DFT results

When Ag3Hg2In3Te8 in #81 is calculated with r2SCAN+D4, the cell volume per atom is 34.0 Å³ per atom.

When Na2Mn2TiSe6 in #12 is calculated with DFT-r2SCAN, the hole effective mass along the b axis is 0.60 m₀, the m*_h,a is 0.65 m₀ and the hole effective mass perpendicular to the ab plane is 12 m₀.

When MgZnHfO4 in #74 (T/K = 300) is calculated with DFT-r2SCAN, the frequency at 50% cumulative lattice thermal conductivity is 57 cm⁻¹ and the frequency at 90% cumulative lattice thermal conductivity is 149 cm⁻¹.

When Mo(N3)3 in #221 is calculated with DFT-r2SCAN, the total magnetic moment per atom is 0.00 Bohr magnetons per atom.